Fe2O3 [C2/m] by r2SCAN+U+rVV10 -> volume of the unit cell 219.8 Å³, number of formula units Z 4, volume per atom 10.99 Å³
Li5S2Br [P3m1] by r2SCAN -> volume of the unit cell (8 atoms) 143.6 Å³
hafnium(IV) telluride [P-3m1] by r2SCAN+rVV10 -> volume of the unit cell (3 atoms) 92.68 Å³, volume per atom 30.89 Å³
Li3YMg4 [Im-3m] by r2SCAN -> volume of the unit cell 386.1 Å³, number of formula units Z 2
W2CuNiAl8 [P4/mmm] by r2SCAN -> volume of the unit cell 209.0 Å³, number of formula units Z 1
arsenic [R-3m] by LDA -> volume of the unit cell (hexagonal axes) 561.2 Å³, number of atoms in the cell 24, volume per atom 23.38 Å³
BaMgYTaO6 [F-43m] by PBEsol -> volume of the unit cell 501.3 Å³, number of atoms in the cell 40
KMg4As3 [P4/mmm] by PBEsol -> volume of the unit cell 199.6 Å³, number of formula units Z 1
NaHg6F12 [R-3] by r2SCAN -> volume of the unit cell (hexagonal axes, 57 atoms) 881.8 Å³, volume per atom 15.47 Å³
KSnF5 [C2/c] by r2SCAN -> volume of the unit cell (28 atoms) 538.2 Å³
TiGeO4 [Cmmm] by r2SCAN+rVV10 -> volume of the unit cell (12 atoms) 118.1 Å³
BiInSe [Pnma] by HSE06 -> volume of the unit cell 382.4 Å³, number of atoms in the cell 12, volume per atom 31.87 Å³
LiY2Zn2 [P4/mbm] by r2SCAN -> volume of the unit cell (Z = 2) 232.2 Å³, volume per atom 23.22 Å³
ZrTa3C4 [C2/m] by r2SCAN -> volume of the unit cell 184.3 Å³, number of formula units Z 2
Sc4RuCo2Zn [R-3m] by HSE06 -> volume of the unit cell (hexagonal axes, 24 atoms) 387.1 Å³
HgTeO2F4 [P-1] by r2SCAN+rVV10 -> volume of the unit cell 116.4 Å³, number of formula units Z 1, volume per atom 14.55 Å³
calcium thioaluminate [R-3m] by vdW-DF3-opt2 -> volume of the unit cell (hexagonal axes) 465.3 Å³, number of atoms in the cell 21
LiZrIn6 [P4/mmm] by PET-MAD-S 1.6 (machine-learned potential) -> volume of the unit cell 178.0 Å³, number of formula units Z 1
Sn3SiC4 [P-43m] by PET-OMAD-S (machine-learned potential) -> volume of the unit cell (8 atoms) 114.6 Å³, volume per atom 14.33 Å³
LaBC5 [I-4m2] by r2SCAN -> volume of the unit cell 119.4 Å³, number of atoms in the cell 14, volume per atom 8.530 Å³
TaW4MoP6 [P3m1] by PET-MAD-S 1.6 (machine-learned potential) -> volume of the unit cell (12 atoms) 199.2 Å³
CsNaFe2Br8 [P-1] by r2SCAN+U+rVV10 -> volume of the unit cell 421.7 Å³, number of formula units Z 1, volume per atom 35.14 Å³
ordered AlAs0.25Sb0.75 [Amm2] by PET-MAD-S 1.6 (machine-learned potential) -> volume of the unit cell (16 atoms) 445.4 Å³
Y2Mo2O7 [I4_1/a] by r2SCAN+U -> volume of the unit cell 546.0 Å³, number of atoms in the cell 44
ordered Mg0.5Cd0.25Zn0.25O [Pm] by AM05 -> volume of the unit cell (8 atoms) 103.8 Å³
La2YScO6 [P-6m2] by PBEsol -> volume of the unit cell (Z = 1) 193.0 Å³
stibnite (antimony(III) sulfide) [Pnma] by r2SCAN+rVV10 -> volume of the unit cell 523.2 Å³, number of atoms in the cell 20
Pb4SnSTe2Se2 [C2/m] by PBEsol -> volume of the unit cell (20 atoms) 589.9 Å³, volume per atom 29.50 Å³
AgSbS2 [Fd-3m] by HSE06 -> volume of the unit cell 1374 Å³, number of atoms in the cell 64
Na2LaScTe4 [P2/m] by mBEEF -> volume of the unit cell 255.6 Å³, number of formula units Z 1, volume per atom 31.94 Å³
TaZn2In [P4/mmm] by r2SCAN -> volume of the unit cell (4 atoms) 66.12 Å³
In4GeSe4 [Pa-3] by r2SCAN+rVV10 -> volume of the unit cell 1984 Å³, number of atoms in the cell 72, volume per atom 27.55 Å³